r²SCAN with HSE06's shift gives glassy Sb<sub>55</sub>Te<sub>32</sub>Ge<sub>13</sub> (remark: a learned potential made the glass; this method failed a lab check: Tauc gap, between like materials) a calculated Tauc gap of 0.362 eV. r²SCAN with HSE06's shift gives glassy HfO<sub>2</sub>-Nb<sub>2</sub>O<sub>5</sub>-La<sub>2</sub>O<sub>3</sub>-Y<sub>2</sub>O<sub>3</sub> (14.1 mol% Nb<sub>2</sub>O<sub>5</sub>, 10.3 mol% La<sub>2</sub>O<sub>3</sub> and 3.8 mol% Y<sub>2</sub>O<sub>3</sub>, balance HfO<sub>2</sub>) (remark: a learned potential made the glass) a calculated Tauc gap of 4.655 eV and a refractive index at 633 nm of 2.081. r²SCAN with HSE06's shift gives amorphous Hf65Lu15Al12Ta8 oxide (remark: a learned potential made the glass) a calculated Tauc gap of 5.242 eV and a refractive index at 633 nm of 2.059. r²SCAN with HSE06's shift predicts that glassy La<sub>2</sub>O<sub>3</sub>-ZrO<sub>2</sub>-Al<sub>2</sub>O<sub>3</sub>-HfO<sub>2</sub> (23.3 mol% HfO<sub>2</sub>, 20.5 mol% La<sub>2</sub>O<sub>3</sub> and 16.4 mol% Al<sub>2</sub>O<sub>3</sub>, balance ZrO<sub>2</sub>) (remark: a learned potential made the glass) has a calculated Tauc gap of 5.409 eV and a refractive index at 633 nm of 2.022. r²SCAN with HSE06's shift predicts that glassy Te<sub>51</sub>As<sub>27</sub>Ge<sub>22</sub> (remark: a learned potential made the glass; this method failed a lab check: Tauc gap, between like materials) has a calculated Tauc gap of 0.656 eV. r²SCAN with HSE06's shift predicts that glassy Ta<sub>2</sub>O<sub>5</sub>-HfO<sub>2</sub>-TiO<sub>2</sub> (31.7 mol% HfO<sub>2</sub> and 9.5 mol% TiO<sub>2</sub>, balance Ta<sub>2</sub>O<sub>5</sub>) (remark: a learned potential made the glass) has a calculated Tauc gap of 4.720 eV and a refractive index at 633 nm of 2.087. r²SCAN with HSE06's shift predicts that amorphous Ge67Ta16Ti10Al7 oxide (remark: a learned potential made the glass) has a calculated Tauc gap of 4.925 eV and a refractive index at 633 nm of 1.778. r²SCAN with HSE06's shift predicts that glassy La<sub>2</sub>O<sub>3</sub>-Al<sub>2</sub>O<sub>3</sub>-HfO<sub>2</sub> (13.1 mol% HfO<sub>2</sub> and 12.1 mol% Al<sub>2</sub>O<sub>3</sub>, balance La<sub>2</sub>O<sub>3</sub>) (remark: a learned potential made the glass) has a calculated Tauc gap of 5.138 eV and a refractive index at 633 nm of 2.047. r²SCAN with HSE06's shift gives glassy Zr<sub>0.76</sub>Si<sub>0.24</sub>O<sub>x</sub>N<sub>y</sub> (N/(N+O) = 0.32) (remark: a learned potential made the glass) a calculated Tauc gap of 3.705 eV and a refractive index at 633 nm of 2.292. r²SCAN with HSE06's shift gives glassy TiO<sub>2</sub>-SiO<sub>2</sub>-Y<sub>2</sub>O<sub>3</sub> (39.6 mol% SiO<sub>2</sub> and 7 mol% Y<sub>2</sub>O<sub>3</sub>, balance TiO<sub>2</sub>) (remark: a learned potential made the glass) a calculated Tauc gap of 4.27 eV and a refractive index at 633 nm of 1.989. r²SCAN with HSE06's shift predicts that glassy Te<sub>36</sub>Sb<sub>34</sub>S<sub>30</sub> (remark: a learned potential made the glass; this method failed a lab check: Tauc gap, between like materials) has a calculated Tauc gap of 0.927 eV. r²SCAN with HSE06's shift predicts that amorphous Ge33Se36Te31 (remark: a learned potential made the glass; this method failed a lab check: Tauc gap, between like materials) has a calculated Tauc gap of 0.991 eV. r²SCAN with HSE06's shift predicts that glassy HfO<sub>2</sub>-Sc<sub>2</sub>O<sub>3</sub>-La<sub>2</sub>O<sub>3</sub> (14.4 mol% Sc<sub>2</sub>O<sub>3</sub> and 10.6 mol% La<sub>2</sub>O<sub>3</sub>, balance HfO<sub>2</sub>) (remark: a learned potential made the glass) has a calculated Tauc gap of 5.509 eV and a refractive index at 633 nm of 2.067. r²SCAN with HSE06's shift predicts that glassy Hf<sub>0.63</sub>Zr<sub>0.37</sub>O<sub>2</sub> (remark: a learned potential made the glass) has a calculated Tauc gap of 5.21 eV and a refractive index at 633 nm of 2.135. r²SCAN with HSE06's shift predicts that glassy Al<sub>2</sub>O<sub>3</sub>-SiO<sub>2</sub>-B<sub>2</sub>O<sub>3</sub> (40 mol% SiO<sub>2</sub> and 5.6 mol% B<sub>2</sub>O<sub>3</sub>, balance Al<sub>2</sub>O<sub>3</sub>) (remark: a learned potential made the glass) has a calculated Tauc gap of 5.94 eV and a refractive index at 633 nm of 1.604. r²SCAN with HSE06's shift predicts that glassy Te<sub>57</sub>Si<sub>31</sub>Ge<sub>12</sub> (remark: a learned potential made the glass; this method failed a lab check: Tauc gap, between like materials) has a calculated Tauc gap of 1.076 eV. r²SCAN with HSE06's shift gives glassy Si<sub>0.79</sub>B<sub>0.21</sub>O<sub>x</sub>N<sub>y</sub> (N/(N+O) = 0.51) (remark: a learned potential made the glass) a calculated Tauc gap of 4.918 eV and a refractive index at 633 nm of 1.776. r²SCAN with HSE06's shift gives glassy SiO<sub>2</sub>-CaO (46 mol% CaO, balance SiO<sub>2</sub>) (remark: a learned potential made the glass) a calculated Tauc gap of 6.411 eV and a refractive index at 633 nm of 1.626. r²SCAN with HSE06's shift gives amorphous Ge20Te49Se31 (remark: a learned potential made the glass; this method failed a lab check: Tauc gap, between like materials) a calculated Tauc gap of 0.752 eV. r²SCAN with HSE06's shift gives amorphous Hf34Si34Ta32 oxide (remark: a learned potential made the glass) a calculated Tauc gap of 5.225 eV and a refractive index at 633 nm of 1.865. r²SCAN with HSE06's shift predicts that glassy La<sub>2</sub>O<sub>3</sub>/Al<sub>2</sub>O<sub>3</sub>-doped HfO<sub>2</sub> (8 mol% La<sub>2</sub>O<sub>3</sub> and 5.7 mol% Al<sub>2</sub>O<sub>3</sub>) (remark: a learned potential made the glass) has a calculated Tauc gap of 5.539 eV and a refractive index at 633 nm of 2.047. r²SCAN with HSE06's shift predicts that amorphous Ta67Bi21Al6W6 oxide (remark: a learned potential made the glass) has a calculated Tauc gap of 4.287 eV and a refractive index at 633 nm of 2.118. r²SCAN with HSE06's shift predicts that glassy Se<sub>58</sub>Ge<sub>35</sub>Sb<sub>7</sub> (remark: a learned potential made the glass; this method failed a lab check: Tauc gap, between like materials) has a calculated Tauc gap of 1.338 eV. r²SCAN with HSE06's shift gives glassy Lu<sub>2</sub>O<sub>3</sub>-doped HfO<sub>2</sub> (15.6 mol% Lu<sub>2</sub>O<sub>3</sub>) (remark: a learned potential made the glass) a calculated Tauc gap of 5.468 eV and a refractive index at 633 nm of 2.056.